Calculated properties

(10$\bar{1}$2) trigonal BaCa$_{2}$Te$_{3}$ surface in P$\bar{3}$m1, Te termination above BaCa$_{2}$Te / r2SCAN+rVV10 / isotropic part of the surface stress tensor (positive for tension) 0.7 N/m
BaPdSi in P213, (110) surface, ending in Ba over BaPdSi / DFT-r2SCAN / isotropic part of the surface stress tensor (positive for tension) 0.4 N/m